First-principles data

formula; space group; functional; result
orthorhombic PaTcSiH2; Cmcm, orthorhombic; r2SCAN; resistivity times mean free path along worst axis 34.1 ×10⁻¹⁶ Ω m²
P42/nmc HfO2(001) on Fm-3m SrO(100), fit 2; -; r2SCAN+rVV10 with HSE06 band edges; "valence offset (film less substrate) -2.19 eV; conduction offset (film less substrate) -0.655 eV"